DFT results

Q: What does HSE06+D3(BJ) give for NbRe<sub>2</sub>S<sub>3</sub>Se<sub>3</sub> (space group #156)?
A: The mean density of states in a window of roughly ±0.2 eV centred on E<sub>F</sub> is 0.471 states/eV per atom.

Q: What does SOGGA give for Pt (space group #166)?
A: The lowest zone-center optical phonon frequency (negative if imaginary) is 27.51 1/cm.